a-Ta₂O₅-Al₂O₃-Bi₂O₃ (molar ratio 59:28:13); r2SCAN+rVV10 (remark: a learned potential made the glass); optical dielectric constant: 3.93; ε_static: 16.5
a-Si₄₄Te₃₇Ge₁₉; r2SCAN+rVV10 (remark: a learned potential made the glass); optical dielectric constant: 13.3; ε_static: 18.0
a-Al₂O₃-SiO₂-B₂O₃-SrO (molar ratio 44.9:31.5:12.6:11); r2SCAN+rVV10 (remark: a learned potential made the glass); optical dielectric constant: 2.58; ε_static: 7.17
amorphous Ta83Hf11Ti6 oxide; r2SCAN+rVV10 (remark: a learned potential made the glass); optical dielectric constant: 4.27; ε_static: 19.3